DFT results

1L-PtTe2/1L-HfSe2 was studied in r²SCAN+rVV10 with HSE06 band edges (remark: unreliable, as it has next to no gap; this method failed a lab check: barrier for holes), where its barrier height for holes going from HfSe2 to PtTe2 equals -1.187 eV. Within DFT (r2SCAN), PrNiGe3 (Cmmm) is found to have an interband contribution to ε_2 at 0.5 eV of 33, an interband contribution to ε_2 at 0.75 eV of 28, an interband contribution to ε_2 at 1 eV of 24, an interband contribution to ε_2 at 1.25 eV of 28, an interband contribution to ε_2 at 1.5 eV of 25 and an interband contribution to ε_2 at 2 eV of 20.